First-principles data

r2SCAN shifted to the HSE06 gap run on CdLiPO₄ in Pna2₁ finished: refractive index n_a at 589 nm = 1.70, refractive index n along [010] at λ = 589 nm = 1.69, c-axis refractive index at 589 nm = 1.69
r2SCAN+rVV10 shifted to the HSE06 gap run on CuBaSbSe₃ in P2₁/m finished: index of refraction at 589 nm along a principal axis tilted 31° from a = 3.41, refractive index n along [010] at λ = 589 nm = 3.78, refractive index at 589 nm at 46° to the c axis = 3.86
r2SCAN+rVV10 shifted to the HSE06 gap run on UHCl₂ in P6₃/mmc finished: refractive index perpendicular to the c axis at 589 nm = 2.25, c-axis refractive index at 589 nm = 1.95
r2SCAN+rVV10 shifted to the HSE06 gap run on C₁₃H₁₀FNO in P-1 finished: RI (λ = 589 nm, close to the ac-plane normal) = 1.61, index of refraction at 589 nm along a principal axis tilted 8° from a = 1.92, refractive index at 589 nm at 18° to the c axis = 2.12
r2SCAN+U shifted to the HSE06 gap run on Cr₃KO₅ in C2/m finished: index of refraction at 589 nm along a principal axis tilted 14° from a = 2.06, refractive index at 589 nm at 20° to the c axis = 2.10, refractive index n along [010] at λ = 589 nm = 2.15
r2SCAN shifted to the HSE06 gap run on MoGdN₃ in C2/c finished: index of refraction at 589 nm along a principal axis tilted 32° from a = 2.83, refractive index n along [010] at λ = 589 nm = 2.90, refractive index at 589 nm at 52° to the c axis = 3.06
r2SCAN+U shifted to the HSE06 gap run on WBaF₇ in P2₁/m finished: refractive index n along [010] at λ = 589 nm = 1.62, index of refraction at 589 nm along a principal axis tilted 30° from a = 1.63, refractive index at 589 nm at 34° to the c axis = 1.66
r2SCAN shifted to the HSE06 gap run on InBiEu₂O₇ in Imma finished: refractive index n_a at 589 nm = 2.32, refractive index n along [010] at λ = 589 nm = 2.24, c-axis refractive index at 589 nm = 2.29
r2SCAN shifted to the HSE06 gap run on NbBaF₆ in P-1 finished: index of refraction at 31° to the b-axis for a wavelength of 589 nm = 1.58, refractive index at 589 nm at 28° to the c axis = 1.59, index of refraction at 589 nm along a principal axis tilted 46° from a = 1.63
r2SCAN+U shifted to the HSE06 gap run on FeBaPoO₆ in C2 finished: refractive index at 589 nm at 32° to the c axis = 2.12, index of refraction at 589 nm along a principal axis tilted 34° from a = 2.54, refractive index n along [010] at λ = 589 nm = 2.72
r2SCAN+rVV10 shifted to the HSE06 gap run on RbCs₃OCl₂ in Immm finished: refractive index n_a at 589 nm = 1.62, refractive index n along [010] at λ = 589 nm = 1.63, c-axis refractive index at 589 nm = 1.73
r2SCAN shifted to the HSE06 gap run on AuAsF₆ in C2/c finished: refractive index n along [010] at λ = 589 nm = 1.56, refractive index n_a at 589 nm = 1.57, refractive index at 589 nm normal to the ab plane = 1.58